DFT results

Task: estimate the r²SCAN+rVV10 result for glassy Si0.545N0.455:H (23 at.% H, 2.465 g/cm3) (remark: a learned potential made the glass).
Answer: system pressure 1.2 GPa

Q: What does r²SCAN+rVV10 give for amorphous Si47N43O10 at 2.589 g/cm³ (remark: a learned potential made the glass)?
A: The system pressure is -4.7 GPa.